First-principles data

MgTe [R-3m], temperature: 900, bands: hse06, carriers: electrons, doping: 19
functional: AMSET without the carriers' screening of phonons (r2SCAN's bands fitted to HSE06's, with spin-orbit coupling)
thermoelectric power from AMSET for 10¹⁹ electrons/cm³ at 900 K: -440 uV/K
n-type PF_max at 900 K calculated with AMSET: 13.7 μW/(cm K²)
n-type PF_max at 900 K (AMSET, best axis): 19.3 μW/(cm K²)
best-to-worst-axis S²σ ratio at 900 K from AMSET, at the electron concentration that maximizes the best-axis S²σ: 6.5
maximum figure of merit zT under electron doping at 900 K using an assumed lattice thermal conductivity: 0.84